- Sn(SCN)F in #62, hole transport: HSE06+SOC highest power factor over relaxation time (300 K) 12 ×10¹⁰ W/(m K² s), highest power factor over relaxation time (600 K) 29 ×10¹⁰ W/(m K² s), highest power factor over relaxation time (900 K) 39 ×10¹⁰ W/(m K² s)